{"formula": "C10H14N2O2S", "sg": "P-1", "xc": "r²SCAN+rVV10", "B/G": 3.16, "longitudinal sound velocity [km s⁻¹]": 3.43, "shear sound velocity [km s⁻¹]": 1.62, "Debye sound velocity vD [km s⁻¹]": 1.82, "Debye temperature (ΘD) [K]": 256, "minimal lattice thermal conductivity (k_min) [W/(m K)]": 0.83}